According to EAM (force field), AgNiCo₂ in R3m has a cell volume V (hexagonal axes) of 154.4 Å³ and a number of atoms in the cell of 12.
According to r2SCAN meta-GGA, Ti₅S₄ in I4/m has a cell volume V of 296.1 Å³ and a number of formula units Z of 2.
According to DFT (PBEsol), C15 Al₂Y has a cell volume V (Z = 8) of 475.9 Å³.
At the r2SCAN+rVV10 level, SnGaHg₂ in I4̄2d shows a cell volume V (16 atoms) of 379.5 Å³.
At the PET-OMat-S (machine-learned potential) level, CaYAu2Ga4 in Amm2 shows a cell volume V of 317.0 Å³ and a number of formula units Z of 2.
According to r2SCAN meta-GGA, GaAlSb2 in P21/m has a cell volume V of 236.4 Å³ and a number of formula units Z of 2.
At the DFT (PBEsol) level, TiC₃O₈ in C2 shows a cell volume V (Z = 2) of 211.9 Å³ and a volume per atom of 8.831 Å³.
According to HSE06 hybrid DFT, Au₂Ba₅O₈ in I4/mmm has a cell volume V of 523.0 Å³ and a number of atoms in the cell of 30.
According to PBE+U, B3 BeS has a cell volume V of 116.0 Å³ and a number of atoms in the cell of 8.
At the MACE-MPA-0 (machine-learned potential) level, ZnNaP in P6₃/mmc shows a cell volume V of 123.6 Å³ and a number of formula units Z of 2.
At the WC level, ordered Al₀.₂Ga₀.₈As in I4̄ shows a cell volume V of 460.1 Å³ and a number of atoms in the cell of 20.
At the r2SCAN meta-GGA level, AlKSeS in C2 shows a cell volume V of 512.8 Å³, a number of atoms in the cell of 16 and a volume per atom of 32.05 Å³.
According to r2SCAN meta-GGA, Zr₂Si in I4/mcm has a cell volume V of 232.8 Å³ and a number of formula units Z of 4.
According to HSE06 hybrid DFT, InRbF₂Cl₂ in P4/mmm has a cell volume V of 147.8 Å³ and a number of formula units Z of 1.
At the r2SCAN+rVV10 level, WSi₂N₄ in P6₃/mmc shows a cell volume V of 142.8 Å³, a number of atoms in the cell of 14 and a volume per atom of 10.20 Å³.
According to SevenNet-l3i5 (machine-learned potential), Cd₃MgO₄ in Amm2 has a cell volume V of 253.4 Å³, a number of formula units Z of 2 and a volume per atom of 15.84 Å³.